Computed values

## zirconium barium oxynitride glass (Ba/(Zr+Ba) = 0.47, N/(N+O) = 0.3)
r2SCAN+rVV10 results
remark: a learned potential made the glass
Cahill-Pohl minimum thermal conductivity at 300 K: 0.67 W/(m K)
Cahill-Pohl minimum thermal conductivity at high temperature: 0.72 W/(m K)
longitudinal speed of sound: 4.36 km/s
transverse speed of sound: 2.22 km/s

## AcMoB2O6 [R-3]
r2SCAN+U results
electron effective mass: 1.50 m_e